First-principles data

[DFT-PBEsol] CaBiSbO4 in Cm, superlattice period 1 + 1: mean nearest-neighbour (NN) distance of bismuth for a coordination number of 3 = 2.189 Å, mean nearest-neighbour (NN) distance of antimony for a coordination number of 3 = 2.096 Å